First-principles data

1. hexagonal HfSe (space group P-6m2): r2SCAN energy above hull 0.0 meV/atom, cohesive energy 5.78 eV/atom, states at Fermi level 0.06 per eV per atom, unenhanced Sommerfeld coefficient 0.30 mJ/(mol K²), density 11.06 g/cm³, formation energy with spin-orbit coupling -1.329 eV/atom